Compound  Symmetry  Functional  Conventional cell volume [Å³]  Number of formula units Z
Hf₂GeN  P6₃/mmc  r2SCAN  121.4  2